Compound; Symmetry; Method; Absorption threshold for vertical transitions at α = 1 μm⁻¹ [eV]; Calculated absorption onset energy minus bandgap [eV]; Absorption threshold for vertical transitions at α = 10 μm⁻¹ [eV]; 589 nm absorption coefficient due to k-conserving transitions [per μm]; Ideal solar conversion efficiency of a 0.5 micron thick PV cell without phonon-assisted absorption [%]
potassium thallium neptunium oxide (K3TlNp2O9); P-3m1, #164; r2SCAN shifted to the HSE06 gap; 3.94; 1.05; 4.23; 0.00; 0.1
NH4V(NH3)O(PO4); P21; r2SCAN+U+rVV10 shifted to the HSE06 gap; 4.29; 0.06; 6.02; 0.00; 0.0
NaLiMn2Br6; R3; r2SCAN+U+rVV10 shifted to the HSE06 gap; 5.00; 0.27; 5.15; 0.00; 0.0
potassium sodium gallium iodide (KNaGa2I4); P2/m, #10; r2SCAN+rVV10 shifted to the HSE06 gap; 3.47; 0.31; 4.11; 0.00; 1.9
lanthanum beryllium aluminum sulfide (La3BeAlS7); P63, #173; r2SCAN shifted to the HSE06 gap; 3.37; 0.36; 3.81; 0.00; 1.8
thallium calcium fluoride (Tl4Ca3F10); I4/mmm, #139; r2SCAN shifted to the HSE06 gap; 5.27; 0.01; 5.39; 0.00; 0.0
C28H32N6; P-1, #2; r2SCAN+rVV10 shifted to the HSE06 gap; 4.52; 0.02; 5.51; 0.00; 0.0
KBa3NbO6; R-3c; r2SCAN shifted to the HSE06 gap; 4.87; 0.11; 5.03; 0.00; 0.0
Sc3TeCl7; P3m1; r2SCAN+rVV10 shifted to the HSE06 gap; 3.22; 0.02; 3.29; 0.00; 2.7
C7H5Cl2NS; P21/c, #14; r2SCAN+rVV10 shifted to the HSE06 gap; 3.91; 0.13; 4.13; 0.00; 0.1
rubidium gadolinium zinc selenide (RbGdZnSe3); Cmcm, #63; r2SCAN+rVV10 shifted to the HSE06 gap; 3.21; 0.18; 3.48; 0.00; 2.7
F5O2Sn; C2, #5; r2SCAN+rVV10 shifted to the HSE06 gap; 2.87; 0.01; 2.92; 0.00; 4.5